Simulation summary

1. L12 TaRh$_3$: GGA-PBEsol volume of the unit cell 56.91 Å³, number of formula units Z 1
2. Hf4Sn2Bi3Sb3 (Fmm2): HSE06 volume of the unit cell 1188 Å³, number of atoms in the cell 48
3. KBCH$_6$ (R3m): r²SCAN volume of the unit cell (hexagonal axes) 319.1 Å³, number of formula units Z 3
4. RbSc9Zr4O2 (P-6m2): r²SCAN volume of the unit cell 352.5 Å³, number of formula units Z 1